| Compound | Symmetry | Case | Method | Result |
|---|---|---|---|---|
| paramontroseite O2V | - | at a temperature of 600 K | r²SCAN+U | median group velocity of heat-carrying phonons along the direction of highest thermal conductivity 3.2 km/s; median lifetime of heat-carrying phonons along the direction of highest thermal conductivity 1.7 ps |
| Ag2GeTeO6 | P-31c | at 600 K | r2SCAN | median velocity of phonons carrying heat along the worst-conducting direction 2.6 km/s; median lifetime of heat-carrying phonons along the direction of lowest thermal conductivity 1.5 ps |